First-principles data

Formula	Symmetry	System	Theory	Remark	Result
MgCl2(0001)/Ca2Sn(001)	-	-	r²SCAN+rVV10	-	work of separation 0.166 J/m²; shortest distance across 3.20 Å; interface dipole -0.708 eV
monoclinic Cd3Hg2Se2Te3	Cm	-	revTPSS	-	calculated band gap 0.00 eV
monoclinic Ge5Ir2La5	C2/m	-	r2SCAN	-	interband ε2 (3 eV) 14; interband ε2 (5 eV) 8.6
CaBiAlO4	Cmcm	-	r2SCAN	-	field gradient Vzz (Ca) -3.04 ×10²¹ V/m²; field gradient's asymmetry (Ca) 0.22; quadrupole coupling size (Ca) 3.00 MHz; highest NQR line (Ca) 0.639 MHz; field gradient Vzz (Bi) 30.4 ×10²¹ V/m²; field gradient's asymmetry (Bi) 0.41
monoclinic Ga3Mn4Ti2	C2/m	-	r2SCAN	metallic, and in good metals electrons carry most of the heat	bulk over shear modulus 1.55; longitudinal sound speed 5.13 km/s; transverse sound speed 3.02 km/s; mean sound speed 3.35 km/s; Debye temperature 405 K; minimum lattice thermal conductivity 1.0 W/(m K)
rhombohedral Cr3Mg2S8Sc	R-3m	-	r²SCAN + spin-orbit coupling	-	magnetic anisotropy constant -0.076 MJ/m³; magnetic anisotropy energy -0.043 meV per magnetic atom
monoclinic Ag11As3GaGdSe16(0 1 0) surface	Cm	-	r2SCAN	perhaps lowered by a distortion	surface energy 0.29 J/m²
tetragonal Pt5W	P4/mmm	at the lattice parameters of CrPt5	MACE-MPA-0 (machine-learned potential)	-	shear modulus (Hill average) 89.04 GPa; Young's modulus (Hill average) 244.3 GPa; elastic constant C11 462.1 GPa; elastic constant C12 227.7 GPa; elastic constant C13 266.5 GPa; elastic constant C33 409.0 GPa
tetragonal CsF5Pb2	I4/mmm	-	r²SCAN+rVV10	-	lowest optical phonon at the zone centre (negative if imaginary) 57.31 cm⁻¹
orthorhombic La4Ni3O10 (La4310)	Cmce	-	r²SCAN+U	-	colour CIELAB (L*) 39; colour CIELAB (a*) 1; colour CIELAB (b*) -3; colour CIELAB (C*) 3
tetragonal Ag15N32P15TiZn	I-4	-	r²SCANh	-	calculated band gap 3.17 eV
orthorhombic Gd2O6Te	P212121	-	r2SCAN	-	largest spin moment within a sphere 6.87 μB; mean spin splitting in the top 1 eV of filled states 0.010 eV; mean spin splitting in the bottom 1 eV of empty states 0.009 eV; best other order less best altermagnet 0.0 meV per magnetic atom
monoclinic AlPd2Y2	C2/c	-	r2SCAN	-	mean Bader charge (Y) 1.62 e; mean Bader charge (Pd) -1.86 e; mean Bader charge (Al) 0.47 e
Hg2Ge2AsP3	C2	-	r²SCAN + spin-orbit coupling	The undoped crystal's own electrons and holes change the coefficient by 10 μV/K or more up to 10¹⁸ per cm³ at 300 K, up to 10¹⁹ at 600 K and up to 10¹⁹ at 900 K, and the second set's often at heavier doping and lower temperature too. Those values, of which some even have their sign reversed, hang on the gap, and on giving electrons and holes the same relaxation time. r2SCAN usually makes a gap too narrow. HSE06 gives these bands a gap of 0.49 eV	undoped carriers of each sign (300 K) 9e+16 per cm³; undoped carriers of each sign (600 K) 8.5e+17 per cm³; undoped carriers of each sign (900 K) 3e+18 per cm³
tetragonal HoOs2Si2	I4/mmm	-	r2SCAN	-	bulk modulus 182 GPa
tetragonal Ag4BaSb2	P42/mnm	-	MS-B86bl	doubtful: it includes the strain energy of another functional's geometry	energy of formation -0.35 eV per atom